Calculated properties

Formula  Functional  Remark  Result
cubic Bi4Si3O12(110) deposited on orthorhombic LaYO3(100)  r²SCAN+rVV10  -  W_sep 1.16 J/m^2; minimum atom–atom distance between film and substrate 2.05 Å; dipole potential step across the interface 0.811 eV
cubic SrO(100) deposited on monoclinic Y2MoO6(100), fit 2  r²SCAN+rVV10  -  W_sep 0.781 J/m^2; minimum atom–atom distance between film and substrate 2.19 Å; dipole potential step across the interface -1.82 eV
film of Cu(111) on Ti5Si3(10−10)  r²SCAN+rVV10  -  W_sep 3.42 J/m^2; work of adhesion (capped at twice the metal surface energy) 3.42 J/m^2; contact angle θ 33 deg; equilibrium interfacial distance d0 1.89 Å
orthorhombic MgSiN2(010) deposited on cubic PbTe(100)  r²SCAN+rVV10  -  W_sep 0.542 J/m^2; minimum atom–atom distance between film and substrate 2.45 Å; dipole potential step across the interface -0.610 eV
Rh(001) on SrHfO3(001) (orthorhombic perovskite structure)  r²SCAN+rVV10  this method failed a lab check: a work of adhesion's change between two substrates  W_sep 1.75 J/m^2; work of adhesion (capped at twice the metal surface energy) 1.75 J/m^2; contact angle θ 116 deg
Pbcm TlF(001) on P63/m Ba4Ta2O9(0001)  r²SCAN+rVV10  -  W_sep 0.75 J/m^2; minimum atom–atom distance between film and substrate 2.45 Å; dipole potential step across the interface 2.39 eV
film of Ag(001) on Ta2C(01−12)  r²SCAN+rVV10  -  W_sep 2.65 J/m^2; work of adhesion (capped at twice the metal surface energy) 2.59 J/m^2; contact angle θ 0 deg; equilibrium interfacial distance d0 1.85 Å
P-3m1 TiTe2(0001) on Fm-3m KCl(100)  r²SCAN+rVV10  this method failed a lab check: work of separation  W_sep 0.227 J/m^2